Q: What does PBEsol+DMFT give for AuInPd2 (P4/mmm)?
A: The γel is 1.752 mJ/(mol K²).

Q: What does r²SCAN+U give for Sr5Mn5O13 (P4/m)?
A: The constant-volume heat capacity at 50 K is 67 J/(mol K), the constant-volume heat capacity at 100 K is 202 J/(mol K), the constant-volume heat capacity at 200 K is 382 J/(mol K), the constant-volume heat capacity at 298 K is 465 J/(mol K), the constant-volume heat capacity at 600 K is 540 J/(mol K) and the constant-volume heat capacity at 1000 K is 561 J/(mol K).

Task: estimate the r²SCAN result for Ga2Ni2Ti (Pmmn).
Answer: energy above hull (E_hull) 65 meV/atom, cohesion energy 4.39 eV per atom, DOS(EF) 0.41 per eV per atom, band-structure Sommerfeld coefficient γ_band 4.85 mJ/(mol K²) and crystallographic density Dx 7.23 g/cm3

Q: What does r²SCAN give for glassy Fe86B14 (at.%) (remark: a learned potential made the glass)?
A: The vibrational entropy at 300 K is 3.18 k_B per atom and the ZPE is 44.9 meV/atom.

Task: estimate the r²SCAN result for As4HfNi3PdTiZr (Pm).
Answer: energy above hull (E_hull) 39 meV/atom, cohesion energy 5.00 eV per atom, DOS(EF) 0.18 per eV per atom, band-structure Sommerfeld coefficient γ_band 4.7 mJ/(mol K²), crystallographic density Dx 8.48 g/cm3 and energy of formation including the spin-orbit interaction -0.795 eV per atom

Task: estimate the r²SCAN result for 2H-CuO2Y.
Answer: constant-volume heat capacity at 50 K 19.6 J/(mol K), constant-volume heat capacity at 100 K 40.4 J/(mol K), constant-volume heat capacity at 200 K 67.6 J/(mol K), constant-volume heat capacity at 298 K 80.8 J/(mol K), constant-volume heat capacity at 600 K 94.0 J/(mol K) and constant-volume heat capacity at 1000 K 97.6 J/(mol K)

Task: estimate the r²SCAN result for Au12CuZn7 (R-3).
Answer: energy above hull (E_hull) 51 meV/atom, cohesion energy 2.90 eV per atom, DOS(EF) 0.25 per eV per atom, band-structure Sommerfeld coefficient γ_band 11.8 mJ/(mol K²), crystallographic density Dx 14.32 g/cm3 and energy of formation including the spin-orbit interaction -0.142 eV per atom

Q: What does r²SCAN+rVV10 give for La5RuTe4 (I4/m)?
A: The energy above hull (E_hull) is 15 meV/atom, the cohesion energy is 5.30 eV per atom, the DOS(EF) is 0.86 per eV per atom, the band-structure Sommerfeld coefficient γ_band is 20.2 mJ/(mol K²), the crystallographic density Dx is 6.58 g/cm3 and the energy of formation including the spin-orbit interaction is -1.512 eV per atom.

Task: estimate the r²SCAN+rVV10 result for F6Hg2Ta (Cmmm).
Answer: energy above hull (E_hull) 0.0 meV/atom, cohesion energy 4.37 eV per atom, DOS(EF) 0.05 per eV per atom, band-structure Sommerfeld coefficient γ_band 0.99 mJ/(mol K²), crystallographic density Dx 7.83 g/cm3 and energy of formation including the spin-orbit interaction -2.670 eV per atom

Task: estimate the r²SCAN result for BiHTi3 (Pm-3m).
Answer: energy above hull (E_hull) 19 meV/atom, cohesion energy 4.04 eV per atom, DOS(EF) 0.62 per eV per atom, band-structure Sommerfeld coefficient γ_band 7.35 mJ/(mol K²), crystallographic density Dx 7.85 g/cm3 and energy of formation including the spin-orbit interaction -0.275 eV per atom

Task: estimate the r²SCAN result for V6RuIr5 (P2/m).
Answer: energy above hull (E_hull) 60 meV/atom, cohesion energy 6.33 eV per atom, DOS(EF) 0.81 per eV per atom, band-structure Sommerfeld coefficient γ_band 22.9 mJ/(mol K²), crystallographic density Dx 13.8 g/cm3 and energy of formation including the spin-orbit interaction -0.501 eV per atom

Q: What does r²SCAN+rVV10, harmonic, at constant volume give for Y4SnN3 (P63/mmc)?
A: The harmonic heat capacity CV at 298 K (r2SCAN) is 172.0 J/(mol K).

Q: What does PBEsol+DMFT give for NiRh2 (C2/m) (lattice fixed to that of Co2Ni)?
A: The γel is 16.572 mJ/(mol K²).

Task: estimate the r²SCAN result for TaV2W2Si10 (I4/mmm).
Answer: energy above hull (E_hull) 46 meV/atom, cohesion energy 5.68 eV per atom, DOS(EF) 0.25 per eV per atom, band-structure Sommerfeld coefficient γ_band 8.8 mJ/(mol K²), crystallographic density Dx 7.76 g/cm3 and energy of formation including the spin-orbit interaction -0.347 eV per atom

Q: What does r²SCAN give for Au4RuSc5 (P4/mmm)?
A: The energy above hull (E_hull) is 9 meV/atom, the cohesion energy is 4.84 eV per atom, the DOS(EF) is 0.59 per eV per atom, the band-structure Sommerfeld coefficient γ_band is 13.9 mJ/(mol K²), the crystallographic density Dx is 9.88 g/cm3 and the energy of formation including the spin-orbit interaction is -0.854 eV per atom.

Task: estimate the r²SCAN result for PdPtRh6 (P4/mmm).
Answer: energy above hull (E_hull) 54 meV/atom, cohesion energy 5.26 eV per atom, DOS(EF) 1.61 per eV per atom, band-structure Sommerfeld coefficient γ_band 30.40 mJ/(mol K²), crystallographic density Dx 13.57 g/cm3 and energy of formation including the spin-orbit interaction 0.036 eV per atom

Q: What does r²SCAN give for BiO3Sc (R3c)?
A: The constant-volume heat capacity at 50 K is 20.5 J/(mol K), the constant-volume heat capacity at 100 K is 46.0 J/(mol K), the constant-volume heat capacity at 200 K is 84.0 J/(mol K), the constant-volume heat capacity at 298 K is 102.0 J/(mol K), the constant-volume heat capacity at 600 K is 118.0 J/(mol K) and the constant-volume heat capacity at 1000 K is 122.0 J/(mol K).

Task: estimate the r²SCAN result for Mg2PtY (Cmcm).
Answer: energy above hull (E_hull) 9 meV/atom, cohesion energy 4.06 eV per atom, DOS(EF) 0.52 per eV per atom, band-structure Sommerfeld coefficient γ_band 4.92 mJ/(mol K²), crystallographic density Dx 6.34 g/cm3 and energy of formation including the spin-orbit interaction -0.742 eV per atom

Q: What does r²SCAN+U+rVV10 give for Rb3Ag2CrCl9 (P-3m1)?
A: The energy above hull (E_hull) is 14 meV/atom, the DOS(EF) is 0.14 per eV per atom, the band-structure Sommerfeld coefficient γ_band is 5.0 mJ/(mol K²) and the crystallographic density Dx is 3.66 g/cm3.

Q: What does r²SCAN give for glassy Mo51Y20Zr17Al12 (at.%) (remark: a learned potential made the glass)?
A: The Fermi-level density of states is 0.84 per eV per atom and the bare Sommerfeld coefficient is 2.4 ×10⁻⁴ k_B/K per atom.

Task: estimate the PBEsol+DMFT result for the (100) surface of SrRhSn (P4/nmm) (9.0 Å film).
Answer: γel 4.020 mJ/(mol K²)

Task: estimate the PBEsol+DMFT result for Mo2C (Pbcn) (+0.5% biaxial strain in the (100) plane).
Answer: γel 3.996 mJ/(mol K²)
In the lab, unstrained MoC0.5 (α-Mo2C, orthorhombic, Pbcn) shows a Sommerfeld coefficient of 3.41 mJ/(mol K²) (carbon ordered, low-temperature heat capacity).

Q: What does r²SCAN+rVV10 give for NiPdSb6 (C2/m)?
A: The energy above hull (E_hull) is 30 meV/atom, the cohesion energy is 3.45 eV per atom, the DOS(EF) is 0.58 per eV per atom, the band-structure Sommerfeld coefficient γ_band is 10.96 mJ/(mol K²), the crystallographic density Dx is 7.39 g/cm3 and the energy of formation including the spin-orbit interaction is -0.175 eV per atom.

Task: estimate the r²SCAN result for Mg3Rh2Y4 (P2/m).
Answer: energy above hull (E_hull) 21 meV/atom, cohesion energy 4.07 eV per atom, DOS(EF) 0.75 per eV per atom, band-structure Sommerfeld coefficient γ_band 15.93 mJ/(mol K²) and crystallographic density Dx 4.70 g/cm3

Q: What does r²SCAN give for Co4Ge3InY2 (P-4m2)?
A: The energy above hull (E_hull) is 140 meV/atom, the cohesion energy is 4.49 eV per atom, the DOS(EF) is 0.55 per eV per atom, the band-structure Sommerfeld coefficient γ_band is 12.9 mJ/(mol K²) and the crystallographic density Dx is 7.48 g/cm3.

Q: What does r²SCAN give for InPd14Y (P4/mmm)?
A: The energy above hull (E_hull) is 20 meV/atom, the cohesion energy is 4.33 eV per atom, the DOS(EF) is 0.91 per eV per atom, the band-structure Sommerfeld coefficient γ_band is 34.2 mJ/(mol K²) and the crystallographic density Dx is 11.17 g/cm3.

Q: What does PBEsol+DMFT give for Co3Ni2Ru2(010) (Cm) (3.6 Å thick)?
A: The γel is 70.35 mJ/(mol K²).

Q: What does PBEsol+DMFT give for CoGa2 (P4/mmm) (-1% isotropic strain within the (110) plane)?
A: The γel is 4.668 mJ/(mol K²).

Task: estimate the PBEsol result for Y3PbC (Pm-3m).
Answer: lowest optical-branch frequency at the BZ center (negative for an imaginary mode) 89.76 cm^-1, coefficient of linear expansion at 300 K averaged over the three principal axes 8.780 ×10⁻⁶ K⁻¹, overall Grueneisen parameter (T = 300 K) 1.334, Cp (300 K) 116.60 J/(mol K) and entropy S at T = 298.15 K 173.60 J/(mol K)

Task: estimate the r²SCAN result for AgLaSn (P63/mmc).
Answer: energy above hull (E_hull) 14 meV/atom, cohesion energy 4.06 eV per atom, DOS(EF) 0.17 per eV per atom, band-structure Sommerfeld coefficient γ_band 1.20 mJ/(mol K²), crystallographic density Dx 7.43 g/cm3 and energy of formation including the spin-orbit interaction -0.710 eV per atom

Task: estimate the r²SCAN result for Hf2Ni2P4Pd2Ti (Pm).
Answer: energy above hull (E_hull) 37 meV/atom, cohesion energy 5.41 eV per atom, DOS(EF) 0.14 per eV per atom, band-structure Sommerfeld coefficient γ_band 3.6 mJ/(mol K²), crystallographic density Dx 8.61 g/cm3 and energy of formation including the spin-orbit interaction -0.999 eV per atom

Q: What does r²SCAN+rVV10 give for Si0.82B0.18O0.24N1.11 glass (remark: a learned potential made the glass)?
A: The vibrational entropy at 300 K is 1.164 k_B per atom and the ZPE is 116 meV/atom.